{"compound": "MgRh3In2", "space_group": "P4/mmm", "method": "PBEsol", "cell volume (6 atoms) [Å³]": 94.21, "volume per atom [Å³]": 15.70}